First-principles data

Calculations on Li$_2$MgCd (#194) with PBEsol yield a unit-cell volume (8 atoms) of 166.2 Å³.
With r²SCAN, we obtain for Ni$_3$O$_2$(BO$_3$) (#10) a cell volume V of 162.0 Å³, a number of atoms in the cell of 18 and a volume per atom of 9.000 Å³.
With HSE06, we obtain for K$_7$LiO$_4$ (#215) a unit cell volume of 243.7 Å³ and a number of atoms in the cell of 12.
Calculations on antimony telluride (#43) with LDA yield a conventional cell volume of 1238 Å³ and a number of formula units Z of 8.
Calculations on Cd$_2$STe (#115) with PBEsol yield a unit cell volume of 117.3 Å³ and a number of atoms in the cell of 4.
With r²SCAN+D3(BJ), we obtain for Cs3AuSeS (R3c) a unit cell volume (hexagonal axes) of 1498 Å³ and a number of formula units Z of 6.
With r²SCAN+rVV10, we obtain for OsMo$_2$Te$_4$ (#2) a conventional cell volume (14 atoms) of 354.8 Å³.
With PET-OMAD-S (machine-learned potential), we obtain for Ba$_2$CaNBi (#123) a volume of the conventional unit cell (Z = 1) of 149.7 Å³.
With r²SCAN, we obtain for cadmium fluoride (#136) a conventional cell volume of 91.62 Å³ and a number of atoms in the cell of 6.
With r²SCAN+U, we obtain for CoAlO$_3$ (#155) a unit cell volume (hexagonal axes, Z = 6) of 255.0 Å³.
With r²SCAN, we obtain for AgNi$_2$In (#123) a unit cell volume of 57.21 Å³, a number of formula units Z of 1 and a volume per atom of 14.30 Å³.
Calculations on LiO$_2$Cl (#63) with vdW-DF2 yield a conventional cell volume (Z = 4) of 236.2 Å³.
Calculations on tetragonal diplatinum silicide with PBEsol yield a volume of the conventional unit cell (Z = 2) of 91.48 Å³ and a volume per atom of 15.25 Å³.
With PBEsol, we obtain for SrNiGe (#129) a unit-cell volume (Z = 2) of 127.9 Å³ and a volume per atom of 21.32 Å³.
With PBEsol, we obtain for TiNb$_{11}$ (#10) a cell volume (12 atoms) of 209.1 Å³.
Calculations on HfZrSiGeO$_8$ (#119) with MACE-MPA-0 (machine-learned potential) yield a cell volume V of 278.9 Å³, a number of formula units Z of 2 and a volume per atom of 11.62 Å³.